Simulation summary

Formula & Symmetry & Functional & Result \\
\hline
cubic Au$_3$InTiTe$_4$ & P$\bar{4}$3m & r2SCAN+rVV10 & calculated derivative of the smallest direct gap with respect to ln V 3.33 eV; bulk modulus 43.3 GPa \\
Ga6Cr4Se15 & Cm & r²SCAN & calculated derivative of the smallest direct gap with respect to ln V -1.62 eV; volume scaling exponent of the magnetic moment 0.50; bulk modulus 45.0 GPa \\